First-principles data

## Y3C2 (P-3m1)
r²SCAN results
volume of the conventional unit cell (5 atoms): 106.4 Å³

## Mg4SiGeO8 (P3m1)
MACE-MPA-0 (machine-learned potential) results
volume of the conventional unit cell: 155.6 Å³
number of atoms in the cell: 14

## ZnInPS (R3m)
LDA results
volume of the conventional unit cell (hexagonal axes): 261.3 Å³
number of atoms in the cell: 12

## ErCuO3 (R-3c)
SevenNet-0 (machine-learned potential) results
remark: not the ground state
volume of the conventional unit cell (hexagonal axes): 323.6 Å³
number of formula units Z: 6

## NbIr (Pmma)
r²SCAN results
volume of the conventional unit cell: 190.3 Å³
number of formula units Z: 6

## WCo7Rh (Imm2)
r²SCAN results
volume of the conventional unit cell: 210.0 Å³
number of atoms in the cell: 18
volume per atom: 11.67 Å³

## Sr2Rh3Ga9 (C2/c)
r²SCAN results
volume of the conventional unit cell (Z = 4): 985.6 Å³
volume per atom: 17.60 Å³

## Ca3GaO (Pm-3m)
MACE-MPA-0 (machine-learned potential) results
volume of the conventional unit cell (Z = 1): 111.2 Å³

## Rb2YbMgBi2 (P-4m2)
r²SCAN+rVV10 results
volume of the conventional unit cell (6 atoms): 228.4 Å³

## Cr5Ta (P6/mmm)
r²SCAN results
volume of the conventional unit cell (Z = 1): 78.38 Å³
volume per atom: 13.06 Å³

## ZrScRu2Co4C2 (I4/mmm)
GGA-PBEsol results
volume of the conventional unit cell (Z = 2): 232.6 Å³

## Hf2MoSb (P4/mmm)
r²SCAN results
volume of the conventional unit cell (4 atoms): 79.25 Å³